Computed values

Q: What does r2SCAN+SOC give for tetragonal ordered Ta1.75Nb0.25Pt in I4mm?
A: The cell volume is 411.2 Å³ and the number of atoms in the cell is 24.

Task: estimate the PBE result for zinc-blende CdSe in F-43m.
Answer: cell volume (8 atoms) 236.5 Å³